Computed values

r²SCAN+U gives Rh2O3(II)-type chromia a total magnetic moment of 0.00 μB/formula unit.